DFT results

We ran r²SCAN+rVV10 on Na₂TlPbCl₆ (R3, no. 146) and found that its volume of the conventional unit cell (hexagonal axes, 30 atoms) is 822.6 Å³. We ran r²SCAN+U on Hf₂Mo₂I₅Cl₉ (P1, no. 1) and found that its volume of the conventional unit cell is 641.5 Å³, its number of formula units Z is 1 and its volume per atom is 35.64 Å³. When AlGaAs₂ (P3m1, no. 156) is calculated with GFN1-xTB (tight binding), the unit cell volume is 91.22 Å³, the number of formula units Z is 1 and the volume per atom is 22.81 Å³. We ran r²SCAN+U on TiVO₃ (R-3, no. 148) and found that its unit cell volume (hexagonal axes) is 314.7 Å³ and its number of formula units Z is 6. We ran optB86b-vdW on PbBi4Te7 (P-3m1) and found that its unit cell volume (12 atoms) is 415.2 Å³. When AuInTe₂ (I-42m, no. 121) is calculated with r2SCAN, the unit cell volume (16 atoms) is 558.2 Å³ and the volume per atom is 34.88 Å³. When C (carbon) (Fmmm, no. 69) is calculated with LDA, the cell volume V is 69.00 Å³ and the number of atoms in the cell is 8. When Al₃PS₃ (Cc, no. 9) is calculated with r²SCAN+rVV10, the cell volume V (Z = 4) is 597.5 Å³. When CO (Pnma) is calculated with BEEF-vdW, the unit cell volume (Z = 4) is 181.6 Å³. When HgTaS2 (P-6m2) is calculated with r2SCAN, the unit cell volume (Z = 1) is 90.28 Å³. When CaHfSiGeO₇ (P1, no. 1) is calculated with PBEsol, the volume of the conventional unit cell is 140.6 Å³ and the number of atoms in the cell is 11. When Ba₂SnO₄ (dibarium stannate) (Ama2, no. 40) is calculated with r2SCAN, the unit-cell volume (Z = 4) is 543.1 Å³.